## ordered SnS0.25Se0.75 (P4/mmm)
DFT (PBEsol) results
volume of the conventional unit cell: 204.6 Å³
number of atoms in the cell: 8

## intermetallic FeZn2 (Pnma)
MACE-MPA-0 (machine-learned potential) results
conventional cell volume: 159.5 Å³
number of atoms in the cell: 12

## SrLaAgSe3 (Cmcm)
r²SCAN+D3(BJ)-ATM results
volume of the conventional unit cell: 655.2 Å³
number of atoms in the cell: 24

## BiZnVO5 (bismuth zinc vanadium oxide) (P2_1/c)
r²SCAN+U results
cell volume (Z = 4): 446.7 Å³

## intermetallic CaMg5AlGa (C2/c)
r²SCAN+D3(BJ)-ATM results
cell volume V: 736.9 Å³
number of atoms in the cell: 32

## NaLiSe2 (P63/mmc)
DFT (PBEsol) results
cell volume V (8 atoms): 172.6 Å³

## PbAs2Ta2O9 (I4/mmm)
DFT (PBE) results
unit cell volume (28 atoms): 362.7 Å³
volume per atom: 12.96 Å³

## Li2As3 (lithium arsenide) (C2/m)
PBE+D3(BJ) results
unit cell volume (Z = 4): 427.0 Å³
volume per atom: 21.35 Å³